First-principles data

crystal & symmetry & system & theory & remark & result \\
\hline
Sr3In2Sn & Cmmm & - & r²SCAN & - & total DOS at the Fermi energy calculated with SOC 0.31 per eV per atom \\
PtC$_{10}$N$_2$H$_8$Cl$_4$ & P$\bar{1}$, triclinic & - & HSE06 & - & calculated band gap 3.66 eV \\
InTeS2 & R-3m & (11-20) surface, 3.8 Å film & HSE06 & doubtful & calculated E$_g$ (direct) 0.651 eV \\
MgIr2In & Fm-3m & - & r²SCAN & metallic, and in good metals electrons carry most of the heat & electronic thermal conductivity κ$_e$ at 300 K estimated using the Wiedemann-Franz law 230 W/m·K; bulk-to-shear modulus ratio 2.02; longitudinal wave velocity 4.71 km s⁻¹; transverse elastic wave velocity v$_t$ 2.57 km s⁻¹; mean sound speed 2.87 km s⁻¹; Debye characteristic temperature 341 K; κ$_{min}$ 0.87 W/m·K \\
GaIn$_5$As$_4$Sb$_2$ & C222, orthorhombic & - & HSE06 & doubtful: the gap is so narrow that the bands may be inverted & harmonic mean of the directional hole effective masses 0.045 m₀ \\
TaHfN & P4/nmm, tetragonal & (111) surface plane & PBEsol & - & γ$_{surf}$ 2.56 J/m2 \\
CuAu$_2$PS$_4$ & I$\bar{4}$, tetragonal & - & r2SCAN+D3(BJ) & - & calculated E$_g$ (direct) 0.814 eV \\
Nb$_2$LaNaO$_7$ & I$\bar{4}$m2, tetragonal & - & the RPA on formation and cohesion (on r2SCAN's orbitals) & - & RPA-calculated E$_{form}$ -2.97 eV per atom \\